DFT results

According to r2SCAN with HSE06 band edges, a titanium-for-tantalum substitution (Ti(Ta)) in Ta7BiO19 (space group P-6c2) (12l site at (0.03, 0.33, 0.16)) has a zero-phonon transition energy for electron capture by the q = 0 defect of 3.51 eV, a reorganisation energy λ for electron capture by a centre of charge 0 of 1.17 eV, an average vibrational quantum for electron capture by a centre of charge 0 of 62 meV, a lower limit of the Huang-Rhys parameter for electron capture at q = 0 of 18.8, a classical barrier height E_b for radiationless electron capture at defect charge 0 of 1.16 eV and an emission maximum assuming radiative electron capture by a center of charge 0 of 2.33 eV.
According to r2SCAN+rVV10 with HSE06 band edges, a fluorine-for-oxygen substitution (F(O)) in O1-NiO2 (space group P-3m1) has a ZPL energy for hole capture by the 0 charge state of 1.47 eV, a relaxation energy for hole capture in charge state 0 of 0.13 eV, an emission peak energy for radiative hole capture in charge state 0 of 1.34 eV and an emission FWHM at 300 K for hole capture in charge state 0 of 0.19 eV.
At the r2SCAN with HSE06 band edges level, an iron-for-copper substitution (Fe(Cu)) in CuYTeS (space group P21/c) (remark: further charges may be stable) shows a ZPL energy for hole capture by the 0 charge state of 0.71 eV, a relaxation energy for hole capture in charge state 0 of 0.16 eV, a mean energy of the phonons coupled to hole capture by a centre of charge 0 of 18 meV, a lower bound to the Huang-Rhys S factor for hole capture at a centre in charge state 0 of 9.2, a classical hole capture barrier (q = 0) of 0.45 eV and an emission peak energy for radiative hole capture in charge state 0 of 0.55 eV.
At the r2SCAN with HSE06 band edges level, a nitrogen-for-oxygen substitution (N(O)) in Ta2ZnO6 (space group P42/mnm) (4f site at (0.31, 0.31, 0)) shows a zero-phonon transition energy for electron capture by the q = 0 defect of 3.02 eV, a reorganisation energy λ for electron capture by a centre of charge 0 of 1.36 eV, an average vibrational quantum for electron capture by a centre of charge 0 of 59 meV, a lower limit of the Huang-Rhys parameter for electron capture at q = 0 of 23.0, a classical barrier height E_b for radiationless electron capture at defect charge 0 of 0.51 eV and an emission maximum assuming radiative electron capture by a center of charge 0 of 1.66 eV.
At the r2SCAN+rVV10 with HSE06 band edges level, an oxygen-for-antimony substitution (O(Sb)) in ordered Ga0.5Al0.5Sb (space group P-4m2) (remark: further charges may be stable) shows a ZPL energy for hole capture by the 0 charge state of 0.65 eV, a relaxation energy for hole capture in charge state 0 of 0.38 eV, a mean energy of the phonons coupled to hole capture by a centre of charge 0 of 14 meV, a lower bound to the Huang-Rhys S factor for hole capture at a centre in charge state 0 of 26.4 and a classical hole capture barrier (q = 0) of 0.05 eV.
At the r2SCAN with HSE06 band edges level, Sc on W's site in ScWN3 (space group P21/m) (remark: further charges may be stable) shows a zero-phonon transition energy for electron capture by the q = -2 defect of 1.33 eV, a reorganisation energy λ for electron capture by a centre of charge -2 of 0.61 eV, an average vibrational quantum for electron capture by a centre of charge -2 of 57 meV, a lower limit of the Huang-Rhys parameter for electron capture at q = -2 of 10.8, a classical barrier height E_b for radiationless electron capture at defect charge -2 of 0.21 eV and an emission maximum assuming radiative electron capture by a center of charge -2 of 0.71 eV.
At the r2SCAN with HSE06 band edges level, a zirconium-for-indium substitution (Zr(In)) in CrVO4-type InPO4 (space group Cmcm) (remark: further charges may be stable) shows a ZPL energy for hole capture by the 0 charge state of 3.58 eV, a relaxation energy for hole capture in charge state 0 of 0.96 eV, a mean energy of the phonons coupled to hole capture by a centre of charge 0 of 92 meV, a lower bound to the Huang-Rhys S factor for hole capture at a centre in charge state 0 of 10.5, a classical hole capture barrier (q = 0) of 1.79 eV and an emission peak energy for radiative hole capture in charge state 0 of 2.62 eV.
According to r2SCAN with HSE06 band edges, Al vacancy in MgAl2TiO6 (space group R3) (site 3a at 0 0 0.71) (remark: further charges may be stable) has a zero-phonon transition energy for electron capture by the q = -2 defect of 3.15 eV, a reorganisation energy λ for electron capture by a centre of charge -2 of 1.35 eV, an average vibrational quantum for electron capture by a centre of charge -2 of 64 meV, a lower limit of the Huang-Rhys parameter for electron capture at q = -2 of 21.2, a classical barrier height E_b for radiationless electron capture at defect charge -2 of 0.60 eV and an emission maximum assuming radiative electron capture by a center of charge -2 of 1.80 eV.
At the r2SCAN+rVV10 with HSE06 band edges level, interstitial S in Sb2S3 (space group C2/m) shows a zero-phonon transition energy for electron capture by the q = +2 defect of 1.06 eV and a reorganisation energy λ for electron capture by a centre of charge +2 of 1.13 eV.
At the HSE06 hybrid DFT level, a nickel-for-tantalum substitution (Ni(Ta)) in orthorhombic Ta3N5 (at (0, 0.13, 0.56), Wyckoff 8f) (remark: further charges may be stable) shows a zero-phonon transition energy for electron capture by the q = -2 defect of 1.18 eV, a reorganisation energy λ for electron capture by a centre of charge -2 of 0.82 eV, an average vibrational quantum for electron capture by a centre of charge -2 of 68 meV, a lower limit of the Huang-Rhys parameter for electron capture at q = -2 of 12.1 and a classical barrier height E_b for radiationless electron capture at defect charge -2 of 0.04 eV.
According to r2SCAN with HSE06 band edges, a vanadium-for-tantalum substitution in monoclinic TaRbO3 (Wyckoff position 4i (0.26, 0, 0.7)) (remark: further charges may be stable) has a ZPL energy for hole capture by the -1 charge state of 3.10 eV, a relaxation energy for hole capture in charge state -1 of 0.95 eV, a mean energy of the phonons coupled to hole capture by a centre of charge -1 of 85 meV, a lower bound to the Huang-Rhys S factor for hole capture at a centre in charge state -1 of 11.1, a classical hole capture barrier (q = -1) of 1.22 eV and an emission peak energy for radiative hole capture in charge state -1 of 2.15 eV.
According to r2SCAN with HSE06 band edges, a holmium-for-lithium substitution (Ho(Li)) in AlLi5O4 (space group Pbca) (multiplicity 8, Wyckoff letter c, fractional position 0.17, 0.62, 0.61) (remark: further charges may be stable) has a ZPL energy for hole capture by the +1 charge state of 5.03 eV, a relaxation energy for hole capture in charge state +1 of 1.66 eV, a mean energy of the phonons coupled to hole capture by a centre of charge +1 of 68 meV, a lower bound to the Huang-Rhys S factor for hole capture at a centre in charge state +1 of 24.5 and an emission peak energy for radiative hole capture in charge state +1 of 3.37 eV.